Calculated properties

At the DFT-r2SCAN level, AlMg2LiO4 [Pmc21, orthorhombic] shows a unit cell volume (Z = 2) of 138.7 Å³ and a volume per atom of 8.670 Å³.
According to r2SCAN, at 300 K with vibrations, rutile ZnF2 [P42/mnm] has a unit cell volume of 69.96 Å³ and a number of atoms in the cell of 6.
At the DFT-PBE level, NbLiBr6 [R-3, rhombohedral] shows a unit cell volume (hexagonal axes) of 703.6 Å³ and a number of atoms in the cell of 24.
According to DFT-r2SCAN, Pd4MgLa2Si3 [P-4m2, tetragonal] has a unit cell volume of 189.1 Å³ and a number of atoms in the cell of 10.
At the DFT-HSE06 level, Ta6V2Pd [Immm] shows a unit cell volume (Z = 2) of 299.4 Å³.
At the r2SCAN+rVV10 level, PtY8Te4Se3 [R-3m, rhombohedral] shows a unit cell volume (hexagonal axes, 48 atoms) of 1284 Å³.
According to EAM (force field), Co4PtNi8 [C2/m] has a unit cell volume (Z = 2) of 289.5 Å³ and a volume per atom of 11.14 Å³.
According to r2SCAN+D3(BJ), 2H-WSe2 [P63/mmc] has a unit cell volume of 123.3 Å³ and a number of atoms in the cell of 6.
According to PET-OMat-S (machine-learned potential), δ′-Ti2N [I41/amd] has a unit cell volume of 153.3 Å³ and a number of atoms in the cell of 12.
According to MACE-MPA-0 (machine-learned potential), VNb2WO8 [Pmmm, orthorhombic] (remark: doubtful: it relaxed to a cell whose proportions differ from the given one's by over 8%) has a unit cell volume of 145.4 Å³ and a number of atoms in the cell of 12.
According to rev-vdW-DF2, MnFeAl [Fmm2] has a unit cell volume of 135.4 Å³ and a number of atoms in the cell of 12.
According to DFT-r2SCAN, Nb2Ti2La2Ba3O15 [P-3m1, trigonal] has a unit cell volume (Z = 1) of 322.1 Å³.
According to PET-OMat-S (machine-learned potential), In5Sb3Se3 [Pmm2, orthorhombic] has a unit cell volume (11 atoms) of 394.6 Å³.
According to DFT-r2SCAN, AuPdTi6 [Pm-3, cubic] has a unit cell volume of 130.4 Å³ and a number of formula units Z of 1.
According to DFT-r2SCAN, AlWB MAB phase has a unit cell volume of 138.4 Å³ and a number of formula units Z of 4.
According to optB86b-vdW, ZnGeP2 [P-4m2, tetragonal] has a unit cell volume of 81.20 Å³, a number of atoms in the cell of 4 and a volume per atom of 20.30 Å³.
At the optB88-vdW level, Cs2SeBrF6 [Fm-3m] shows a unit cell volume of 885.9 Å³ and a number of atoms in the cell of 40.
According to DFT-PBEsol, tetragonal VLaO4 [I41/amd, tetragonal] has a unit cell volume (24 atoms) of 358.3 Å³.
At the DFT-r2SCAN level, VMo2NbC4 [Cmmm] shows a unit cell volume (Z = 2) of 163.6 Å³.
According to DFT-r2SCAN, ordered GaP0.25Sb0.75 [R3m, rhombohedral] has a unit cell volume (hexagonal axes, 24 atoms) of 639.3 Å³.
At the DFT (LDA) level, Ti4SbN2S [P-6m2, hexagonal] shows a unit cell volume (Z = 1) of 101.3 Å³ and a volume per atom of 12.66 Å³.
According to DFT-HSE06, AlSc2Bi2N5 [R3m, rhombohedral] has a unit cell volume (hexagonal axes) of 379.6 Å³ and a number of formula units Z of 3.
At the SCAN level, B2 CuPd [Pm-3m, cubic] shows a unit cell volume of 26.07 Å³, a number of atoms in the cell of 2 and a volume per atom of 13.04 Å³.
According to EAM (force field), Co2FeTi2 [Immm, orthorhombic] has a unit cell volume of 141.7 Å³, a number of atoms in the cell of 10 and a volume per atom of 14.17 Å³.
According to MACE-MPA-0 (machine-learned potential), Pt4S5Se3 [Cm, monoclinic] has a unit cell volume of 528.2 Å³ and a number of formula units Z of 2.
According to TM, Cr2V [I4/mmm, tetragonal] has a unit cell volume (Z = 2) of 70.72 Å³.
According to DFT (LDA), SrAuO2 [C2/m] has a unit cell volume of 238.5 Å³ and a number of atoms in the cell of 16.
According to DFT-r2SCAN, Ga2Ir4SrGe4 [I-42m, tetragonal] has a unit cell volume (22 atoms) of 399.1 Å³.
At the DFT-HSE06 level, GeO2 [Pnma, orthorhombic] shows a unit cell volume of 154.0 Å³, a number of formula units Z of 4 and a volume per atom of 12.83 Å³.
According to DFT-r2SCAN, In2Au3CuIr2Sc8 [Pm, monoclinic] has a unit cell volume of 305.7 Å³ and a number of atoms in the cell of 16.
At the DFT-PBEsol level, Mo5TaHgY9O32 [P2, monoclinic] shows a unit cell volume of 597.1 Å³ and a number of atoms in the cell of 48.
At the DFT-PBEsol level, Al6NiCoRu [P3m1, trigonal] shows a unit cell volume (Z = 1) of 138.0 Å³.